Q: What does r2SCAN+rVV10 give for monoclinic Bi₂Tl₃AsTe₆ (C2/m)?
A: The electrons per atom (filled shells, Te 5s) is 1.8, the band centre from the valence band top (filled shells, Te 5s) is -10.91 eV, the electrons per atom (filled shells, Te 5p) is 4.3 and the band centre from the valence band top (filled shells, Te 5p) is -2.37 eV.